Computed values

Task: estimate the r2SCAN+U+rVV10 result for K₂LiCrCl₆ (space group P3̄m1, No. 164).
Answer: magnetic moment per formula unit 0.00 μB

Q: What does r2SCAN+rVV10 give for sodium tin trichloride (NaSnCl₃) (space group Pnma, No. 62)?
A: The magnetic moment per formula unit is 0.00 μB.

Q: What does r2SCANh give for CaCuO₂Br (space group Cmmm, No. 65)?
A: The magnetic moment per formula unit is 0.00 μB.

Task: estimate the r2SCAN meta-GGA result for Na2LiVO4 (space group I-42m).
Answer: magnetic moment per formula unit 0.00 μB

Q: What does r2SCAN+rVV10 give for CsRbKAuPb₃Sn (space group Pmn2₁, No. 31)?
A: The magnetic moment per formula unit is 0.00 μB.

Q: What does GGA-PBE give for Co₂Pd₁₁Al₅ (space group C2/m, No. 12) (remark: another spin order may be lower)?
A: The magnetic moment per formula unit is 2.93 μB.

Task: estimate the r2SCAN+rVV10 result for Rb₂NaCeBr₆ (space group Fm3̄m, No. 225) (remark: the magnetic order is undecided).
Answer: magnetic moment per formula unit 1.0 μB

Q: What does GGA-PBE give for BaZnSiO4 (space group P63)?
A: The magnetic moment per formula unit is 0.00 μB.

Q: What does r2SCAN meta-GGA give for Cu₁₅O₈ (space group R3̄m, No. 166)?
A: The magnetic moment per formula unit is 0.00 μB.

Task: estimate the DFT-LDA result for Cr₂OSBr₂ (space group Pmm2, No. 25) (remark: another spin order may be lower).
Answer: magnetic moment per formula unit 6.0 μB

Task: estimate the r2SCAN meta-GGA result for NiAs-type chromium antimonide (space group P6₃/mmc, No. 194).
Answer: magnetic moment per formula unit 0.00 μB

Q: What does r2SCAN meta-GGA give for KSr15Ir8Ta8O48 (space group R3) (remark: the magnetic order is undecided)?
A: The magnetic moment per formula unit is 1.00 μB.

Task: estimate the r2SCAN meta-GGA result for Tl₃TeO₆ (space group R3, No. 146).
Answer: magnetic moment per formula unit 0.00 μB

Q: What does r2SCAN meta-GGA give for AcFe₃ (space group P2₁/m, No. 11)?
A: The magnetic moment per formula unit is 0.00 μB.

Task: estimate the HSEsol result for Na₃Cu₃P₂ (space group R3̄m, No. 166).
Answer: magnetic moment per formula unit 0.00 μB

Q: What does vdW-DF-cx give for Ge₂Te₃ (space group R3̄m, No. 166)?
A: The magnetic moment per formula unit is 0.00 μB.

Task: estimate the r2SCAN meta-GGA result for YbGa₂N₂ (space group P6₃/mmc, No. 194).
Answer: magnetic moment per formula unit 0.00 μB

Q: What does r2SCAN+rVV10 give for RaSrNI (space group R3̄m, No. 166)?
A: The magnetic moment per formula unit is 0.00 μB.

Q: What does r2SCAN meta-GGA give for CuBO₃ (space group R3̄c, No. 167)?
A: The magnetic moment per formula unit is 0.00 μB.

Q: What does GGA-PBE give for PbRuO₂S (space group P4/mmm, No. 123) (remark: doubtful)?
A: The magnetic moment per formula unit is 0.27 μB.

Task: estimate the GGA-PBEsol result for Ta₂Co₉Ni (space group P4/mmm, No. 123) (remark: another spin order may be lower).
Answer: magnetic moment per formula unit 9.39 μB

Task: estimate the r2SCAN meta-GGA result for CsMn₂AsS (space group Cmcm, No. 63).
Answer: magnetic moment per formula unit 0.00 μB

Q: What does r2SCAN+rVV10 give for β-BaCu₂S₂?
A: The magnetic moment per formula unit is 0.00 μB.

Task: estimate the r2SCAN meta-GGA result for TiFeB (space group P6̄2m, No. 189).
Answer: magnetic moment per formula unit 0.00 μB